First-principles data

Within r2SCAN with HSE06 band edges, an Al_Ti center in SnTi2O6 in P-31m (remark: further charges may be stable) is found to have a unpaired electrons (charge 0) of 1 and a unpaired electrons (charge -1) of 0.00.

Within r2SCAN with HSE06 band edges, a Mo_Re center in ReBa2LiN4 in P21/m is found to have a unpaired electrons (charge +3) of 0.00, a unpaired electrons (charge +1) of 0.00, a unpaired electrons (charge 0) of 1 and a unpaired electrons (charge -1) of 0.00.

Within r2SCAN with HSE06 band edges, a Va_S center in AlAg2BS4 in I-4 (remark: further charges may be stable) is found to have a unpaired electrons (charge +2) of 0.00, a unpaired electrons (charge 0) of 0.00 and a unpaired electrons (charge -1) of 1.

Within r2SCAN with HSE06 band edges, an Al_C center in rhombohedral aluminum carbide (site 3a at 0 0 0) (remark: further charges may be stable) is found to have a unpaired electrons (charge +3) of 0.00, a unpaired electrons (charge +1) of 0.00, a unpaired electrons (charge 0) of 1 and a unpaired electrons (charge -1) of 0.00.

Within r2SCAN with HSE06 band edges, a Se_As center in sinnerite (Cu6As4S9) (site 1a at 0.87 0.29 0.37) (remark: further charges may be stable) is found to have a unpaired electrons (charge 0) of 1 and a unpaired electrons (charge -1) of 0.00.

Within r2SCAN with HSE06 band edges, an O_i center in K3SeO4F in I4/mcm is found to have a unpaired electrons (charge +1) of 1, a unpaired electrons (charge 0) of 0.00, a unpaired electrons (charge -1) of 1 and a unpaired electrons (charge -2) of 0.00.

A Ba_Rb center in Cr2GaRbO8 in C2/m was studied in r2SCAN with HSE06 band edges (remark: further charges may be stable), where its unpaired electrons (charge +1) equals 0.00 and its unpaired electrons (charge 0) equals 1.

Within r2SCAN with HSE06 band edges, a Cu_Ge center in germanium (Ge) (remark: further charges may be stable) is found to have a unpaired electrons (charge -1) of 0.00 and a unpaired electrons (charge -2) of 1.